Computed values

crystal  space group  functional  result
Cs2HgSe2  No. 55  revPBE  unit-cell volume (10 atoms) 482.2 Å³
simple cubic Sb  -  SCAN  volume of the unit cell (1 atom) 28.98 Å³